{"compound": "NpAsP", "space_group": "P4/nmm", "system": "Np-237 Mossbauer data", "method": "r²SCAN", "isomer shift (IS) at the Np site relative to NpAl2 [mm/s]": 1}
{"compound": "KAg2RhCl6", "space_group": "R-3", "method": "r2SCAN+rVV10", "ab-plane effective electron mass [m_e]": 9.0, "c-axis electron effective mass [m_e]": 9.1}
{"compound": "SrCaTe4", "space_group": "P4/nbm", "method": "r2SCAN+rVV10", "rms atomic displacement of strontium per Cartesian direction at 298 K [Å]": 0.113, "rms atomic displacement of calcium per Cartesian direction at 298 K [Å]": 0.117, "rms atomic displacement of tellurium per Cartesian direction at 298 K [Å]": 0.113}
{"compound": "(100)-oriented Ba2SnBi2 surface", "space_group": "Cmc21", "system": "film thickness 4.7 Å", "method": "HSE06", "surface electron affinity χ [eV]": 2.58}
{"compound": "MgPd8Zn2", "space_group": "C2/m", "method": "r²SCAN", "formation energy [eV/atom]": -0.42}
{"compound": "EuReH9", "space_group": "Cmcm", "method": "r²SCAN", "H 1s PDOS per atom integrated over occupied states": 1.1, "band center ε_1s − E_VBM of occupied H states [eV]": -5.42}
{"compound": "ZrPd8Ga2", "space_group": "C2/m", "method": "r²SCAN", "real relative permittivity (n² − k²) at 633 nm": -0.06, "imaginary relative permittivity (2nk) at 633 nm": 22}
{"compound": "tetragonal strontium titanium oxide", "system": "Ge_i migration, 4+ charge state", "method": "HSE06", "migration barrier in all three dimensions [eV]": 0.91}
{"compound": "K10PbHf3Mo12O48", "space_group": "R-3", "method": "r²SCAN", "mean net atomic charge of K from Bader analysis [e]": 0.90, "mean net atomic charge of Pb from Bader analysis [e]": 1.55, "mean net atomic charge of Hf from Bader analysis [e]": 2.78, "mean net atomic charge of Mo from Bader analysis [e]": 2.71, "mean net atomic charge of O from Bader analysis [e]": -1.07}
{"compound": "RbK4AuAs2", "space_group": "R-3m", "system": "on the lattice of RbK4AuSb2", "method": "HISS", "theoretical minimum direct band gap [eV]": 1.218}
{"compound": "Hg2Zn4S3Se3", "space_group": "P3m1", "system": "-1% strain applied along the [0001] axis", "method": "Stillinger-Weber (force field)", "frequency of the lowest Γ-point optical mode (negative values denote imaginary frequencies) [cm-1]": 32.08}
{"compound": "PbNi3(P2O7)2", "space_group": "P21/c", "method": "r2SCAN+U", "energy above the convex hull [meV atom⁻¹]": 0.0, "theoretical density [g/cm^3]": 4.83, "formation energy per atom including spin-orbit coupling [eV/atom]": -2.136}
{"compound": "NaCeCdCl6", "space_group": "P-31c", "method": "r2SCAN+U", "zz component of the Na electric-field-gradient tensor in its principal axis system [×10²¹ V/m²]": 0.03, "η of the EFG at Na": 0.00, "magnitude of CQ(Na) [MHz]": 0.076, "Na NQR frequency ν_NQR (highest line) [MHz]": 0.038, "zz component of the Cd electric-field-gradient tensor in its principal axis system [×10²¹ V/m²]": 0.37, "η of the EFG at Cd": 0.00}
{"compound": "(110)-oriented TaSbO4 surface", "space_group": "Pnna", "system": "O-terminated, with O, O, Ta and O beneath, from the bulk band edges", "method": "r²SCAN", "surface ionization potential (IP) [eV]": 7.03}
{"compound": "Nb2SeS3", "space_group": "P3m1", "method": "HSE06", "theoretical bandgap energy [eV]": 0.00}
{"compound": "Mg3SeS2", "space_group": "Cc", "method": "HSE06", "theoretical lowest direct bandgap [eV]": 4.08, "theoretical E_gap with SO coupling [eV]": 4.03}